Computed values

Q: What does r2SCAN+SOC give for NbInSn (Cmcm)?
A: The cell volume V is 249.3 Å³ and the number of atoms in the cell is 12.